[PET-OMAD-S (machine-learned potential)] Rb5Cs3Te4 [No. 6]: cell volume (12 atoms) = 565.8 Å³, volume per atom = 47.15 Å³
[DFT (r2SCAN)] Au3RbS2 [No. 164]: volume of the unit cell = 169.4 Å³, number of formula units Z = 1